Calculated properties

HSE06 gives CsMgP (space group P4/nmm, no. 129) a calculated direct band gap of 2.01 eV and a calculated Eg (with SOC) of 1.93 eV.

HSE06 gives Fr2AgInCl6 (space group Fm-3m, no. 225) a calculated direct band gap of 2.39 eV, a calculated Eg (with SOC) of 2.37 eV and a calculated smallest same-k valence-to-conduction gap with SOC of 2.37 eV.

HSE06 predicts that K4MgPtS4 (space group Pccm, no. 49) has a calculated direct band gap of 2.22 eV, a calculated Eg (with SOC) of 2.18 eV, a volumetric mass density of 3.11 g/cm³ and a decomposition energy (negative if stable) of 85 meV per atom.

r2SCAN gives potassium hexafluororuthenate(V) (space group R-3m, no. 166) a calculated direct band gap of 2.27 eV.

HSE06 predicts that ThCN (space group C2/m, no. 12) has a calculated direct band gap of 2.91 eV.

HSE06 predicts that C2H5N5 (space group P31, no. 144) has a calculated direct band gap of 6.76 eV and a calculated Eg (with SOC) of 6.71 eV.

HSE06 predicts that RbBaInP2 (space group C2/m, no. 12) has a calculated direct band gap of 1.06 eV and a calculated Eg (with SOC) of 1.02 eV.

HSE06 predicts that C8H14O6 (space group P21) has a calculated direct band gap of 5.85 eV and a calculated Eg (with SOC) of 5.83 eV.

HSE06 predicts that Cs2MnInCl6 (space group R-3m) has a calculated direct band gap of 1.71 eV.

r2SCAN predicts that LaNdAl2O6 (space group R32) (remark: 4f levels left out) has a calculated direct band gap of 4.59 eV.

HSE06 predicts that CaHf2TeO8 (space group Cmmm, no. 65) has a calculated direct band gap of 4.40 eV, a calculated Eg (with SOC) of 4.07 eV and a calculated smallest same-k valence-to-conduction gap with SOC of 4.41 eV.

HSE06 gives FeIn2Te3Se (space group P1, no. 1) a calculated direct band gap of 1.87 eV and a calculated Eg (with SOC) of 1.72 eV.